Ta4Ni [Fmmm]; DFT-PBEsol; mean density of states in a window of roughly ±0.2 eV centred on EF 1.119 states/eV per atom
Ca2Cu(Te2O4F2)(TeO3)2 [P-1, no. 2]; r2SCAN+U; total magnetic moment per atom 0.00 μ_B/atom
Ti2MoWGe4Si4 [C222, no. 21]; DFT-r2SCAN; average nearest-neighbor distance around Mo (CN = 10) 2.715 Å
ZrTiCo4 [F-43m, no. 216]; r2SCAN with spin–orbit coupling; m_orb(Zr) for M ∥ a -0.014 Bohr magnetons; m_orb(Ti) for M ∥ a -0.030 Bohr magnetons; m_orb(Co) for M ∥ a 0.074 Bohr magnetons
trithorium tetranitride (Th3N4) [R-3m, no. 166]; r2SCAN+rVV10; theoretical density 10.60 g/cc; formation energy with respect to competing phases -227 meV per atom; E_coh 7.36 eV per atom [measured: density 10.5 g/cm³ (rhombohedral, theoretical density)]
BaPtV2O8 [C2/m]; DFT-r2SCAN; ΔHf -2.29 eV per atom
Na2PH [Cmcm, no. 63]; DFT-r2SCAN; conduction-band effective mass 0.34 m0
Sr2Ge3O8 [P2_1/c, no. 14]; DFT-HSE06; calculated bandgap energy 4.86 eV
ScZr2NiIr2Al3 [Amm2, no. 38]; DFT-r2SCAN; rigidity modulus 56.0 GPa; Young's modulus E 150 GPa; Poisson's ratio σ 0.34; theoretical density 8.29 g/cc; hydrostatic bulk modulus 155 GPa; universal elastic anisotropy (AU) 2.4
ternary skutterudite Co2Ge3Te3, point defect F_Te, 18f (0.02, 0.18, 0.33), growth conditions giving the lowest defect formation energy; r2SCAN with HSE06 band edges (remark: further charges may be stable); E_f(q = +1, EF = E_VBM) 1.64 eV; E_f(q = 0, EF = E_VBM) 2.73 eV
ZrCrSi2 [Pbam, no. 55], (1 1 0) surface plane, outermost layer 2 Si, subsurface 2 Zr; DFT-r2SCAN; magnetic moment within the atomic spheres of the uppermost Cr atoms 2.83 Bohr magnetons
Ba2PtH6 [Cmce, no. 64], 300 K; DFT-r2SCAN; 3rd-order/2nd-order force ratio in percent for thermal displacements with classical statistics 23; percent 4-phonon contribution to τ⁻¹ of heat-carrying phonons 12